First-principles data

With DD-RSH-CAM, we obtain for the Mg_Si defect in zinc-blende silicon carbide (remark: further charges may be stable) a FWHM at 300 K of the luminescence from electron capture by a centre of charge 0 of 0.38 eV. With DD-RSH-CAM, we obtain for the Sb_Ga defect in cubic gallium arsenide an emission linewidth at 300 K for hole capture by the +1 charge state of 0.30 eV. Calculations on the N_Se defect in rhombohedral CaSrTeSe in R3m, No. 160 with r2SCAN+rVV10 with HSE06 band edges (remark: further charges may be stable) yield a FWHM at 300 K of the luminescence from electron capture by a centre of charge 0 of 0.42 eV. With r2SCAN with HSE06 band edges, we obtain for N on O's site in Sr3WO6 in R-3 (site 18f at 0.03 0.17 0.9) (remark: further charges may be stable) a FWHM at 300 K of the luminescence from electron capture by a centre of charge 0 of 0.71 eV. Calculations on the Cuᵢ defect in bixbyite indium oxide with DD-RSH-CAM yield an emission linewidth at 300 K for hole capture by the +1 charge state of 0.70 eV. With r2SCAN with HSE06 band edges, we obtain for Ga on Ti's site in MgAl2TiO6 in R3 (remark: further charges may be stable) a FWHM at 300 K of the luminescence from electron capture by a centre of charge 0 of 0.75 eV. Calculations on the Mo_Sr defect in scheelite-type strontium molybdate in I4₁/a, No. 88 with r2SCAN with HSE06 band edges yield a FWHM at 300 K of the luminescence from electron capture by a centre of charge +2 of 0.68 eV. Calculations on the N_O defect in monoclinic Ga₂Y₄O₉ in P2₁/c, No. 14 (crystallographic site 4e, x/a = 0.32, y/b = 0.73, z/c = 0.39) with r2SCAN with HSE06 band edges yield a FWHM at 300 K of the luminescence from electron capture by a centre of charge 0 of 0.70 eV. With r2SCAN with HSE06 band edges, we obtain for the Sn_Bi defect in rhombohedral BiBa₂SbO₆ an emission linewidth at 300 K for hole capture by the -1 charge state of 0.57 eV. With r2SCAN+rVV10 with HSE06 band edges, we obtain for the Ti_Li defect in cubic TiTlLi₃S₄ in P4̄3m, No. 215 an emission linewidth at 300 K for hole capture by the 0 charge state of 0.32 eV. Calculations on the Mn_Hf defect in tetragonal HfBa₂O₄ in I4/mmm, No. 139 with r2SCAN with HSE06 band edges (remark: further charges may be stable) yield an emission linewidth at 300 K for hole capture by the -1 charge state of 0.67 eV.